Compound & Symmetry & Functional & Remark & Result \\
\hline
tetragonal ZnNi$_{6}$Ge & P4/mmm, tetragonal & r²SCAN & another spin order may be lower & magnetic moment 1.88 μB/formula unit \\
orthorhombic MnSiGe & Fmm2, orthorhombic & r²SCAN & another spin order may be lower & magnetic moment per formula unit 0.99 μB \\
cubic ZnHg$_{2}$Tm & Fm-3m, cubic & GGA-PBEsol & 4f moments left out & net moment 0.00 μB per formula unit \\
Os2MnSi & Fm-3m & r²SCAN & - & net magnetic moment 0.00 μB per formula unit \\
trigonal CrRbS$_{2}$O$_{8}$ & P-3, trigonal & vdW-DF2 & - & magnetic moment 3.0 μB/formula unit \\
tetragonal NaBrF$_{4}$ & I4/mcm, tetragonal & r²SCAN & - & magnetic moment 0.00 μB/formula unit \\
orthorhombic SrC$_{3}$ & Immm, orthorhombic & r²SCAN+rVV10 & - & total magnetic moment 0.00 μB/formula unit \\
WPt2Co & Ama2 & r²SCAN & another spin order may be lower & magnetic moment 1.44 μB/formula unit \\
monoclinic NbAgSiS$_{4}$ & P2/m, monoclinic & r²SCAN+rVV10 & - & total spin moment 0.00 μB/formula unit \\
Fe3CoNi & Fmm2 & GGA-PBEsol & another spin order may be lower & magnetic moment 9.83 μB per formula unit \\
orthorhombic Co$_{5}$AlTa$_{2}$ & C222, orthorhombic & LDA & another spin order may be lower & net magnetic moment 1.63 μB/formula unit \\
TiBiS2 & P-6m2 & r²SCAN+SOC & another spin order may be lower & total magnetic moment per formula unit 0.86 μB \\
monoclinic MoZr$_{3}$N$_{5}$ & P2$_{1}$/m, monoclinic & HSE & - & net magnetic moment per formula unit 0.00 μB \\
monoclinic VTaO$_{4}$ & P2/c, monoclinic & r²SCAN+U & - & total spin moment per formula unit 0.00 μB \\
hexagonal AlAuY & P-6m2, hexagonal & r²SCAN & - & total spin moment per formula unit 0.00 μB \\
orthorhombic Cu$_{5}$Pd$_{6}$V & Cmmm, orthorhombic & r²SCAN & - & magnetic moment per formula unit 0.00 μB \\
orthorhombic Bi$_{4}$NbCs$_{7}$ & Pmn2$_{1}$, orthorhombic & r²SCAN & - & total magnetic moment per formula unit 0.00 μB \\
monoclinic FeNi$_{23}$Zn$_{6}$O$_{30}$ & Cm, monoclinic & r²SCAN+U & - & total magnetic moment 2.00 μB per formula unit \\
cubic Pd$_{7}$Rh$_{6}$Th$_{4}$ & Im-3m, cubic & r²SCAN & - & net moment 0.00 μB per formula unit \\
monoclinic Sb$_{4}$Te$_{3}$Se$_{3}$ & Cm, monoclinic & vdW-DF-cx & - & net moment 0.00 μB/formula unit \\
orthorhombic Zn$_{2}$NiCa & Cmcm, orthorhombic & r²SCAN & - & net magnetic moment 0.00 μB per formula unit \\
monoclinic LiBO$_{4}$H$_{4}$ & P2$_{1}$, monoclinic & r²SCAN+rVV10 & - & net magnetic moment 0.00 μB/formula unit \\
trigonal VBe$_{4}$O$_{5}$ & P3m1, trigonal & r²SCAN+U & the magnetic order is undecided & total spin moment per formula unit 0.00 μB \\
rhombohedral Eu$_{2}$SbI & R-3m, rhombohedral & r²SCAN & - & magnetic moment 0.00 μB per formula unit \\
hexagonal NpCl$_{3}$ & P6$_{3}$/m, hexagonal & HSEsol & other calculations of this phase find no net moment & total magnetic moment 4.0 μB per formula unit \\
rhombohedral NiPt & R-3m, rhombohedral & GGA-PBEsol & - & magnetic moment 1.01 μB per formula unit \\
monoclinic Mo$_{5}$Mn$_{3}$Er$_{8}$O$_{28}$ & C2, monoclinic & r²SCAN+U & 4f moments left out; the magnetic order is undecided & total magnetic moment per formula unit 0.00 μB \\
tetragonal Nb$_{2}$FeO$_{6}$ & P4$_{2}$/mnm, tetragonal & HSE & other calculations of this phase find no net moment & net magnetic moment per formula unit 4.00 μB \\
tetragonal Al$_{2}$Ga$_{2}$La & I4/mmm, tetragonal & r²SCAN & - & net moment per formula unit 0.00 μB \\
tetragonal Pt$_{2}$MgY & P4/mmm, tetragonal & r²SCAN & - & magnetic moment per formula unit 0.00 μB \\
tetragonal Al$_{2}$AuRu & P4/mmm, tetragonal & r²SCAN & - & magnetic moment 0.00 μB/formula unit \\
hexagonal Ga$_{3}$MgBa$_{3}$ & P6$_{3}$/mmc, hexagonal & r²SCAN & - & magnetic moment per formula unit 0.54 μB \\